DFT results

According to PBEsol, HfTi₂NbN₄ (P6̄m2) has a formation energy of -1.68 eV/atom.

At the r2SCAN level, Mn₂RhH (I4̄m2) shows a formation energy of -0.22 eV/atom.

At the HSE06 level, Lu₂Hf₂O₇ (Ama2) shows a formation energy of -3.62 eV/atom.

According to PBE, TaMnCo2As2 (P-4m2) has a formation energy of -0.31 eV/atom.

At the r2SCAN level, Na3VO4 (Pmn21) shows a formation energy of -2.34 eV/atom. In experiments on Na3VO4 (phase not stated), the formation enthalpy is -420 kcal/mol (298 K).

According to r2SCAN+rVV10, Fe₅AsS₄ (P4/n) has a formation energy of -0.39 eV/atom.

According to r2SCAN+U, MgNiTiO₄ (Imma) has a formation energy of -2.57 eV/atom.

According to PBE, half-Heusler TiNiGe (F4̄3m) has a formation energy of -0.69 eV/atom.

At the PET-OMat-S (machine-learned potential) level, Hf2ZrCN2 (P3m1) shows a formation energy of -1.58 eV/atom.

At the r2SCAN level, CaTeO₄ (Pbcn) shows a formation energy of -1.96 eV/atom.

According to PET-MAD-S 1.6 (machine-learned potential), AlB₂N₂P (I4̄m2) has a formation energy of -0.71 eV/atom.

At the r2SCAN level, ReSi₇ (P4̄3m) shows a formation energy of 0.37 eV/atom.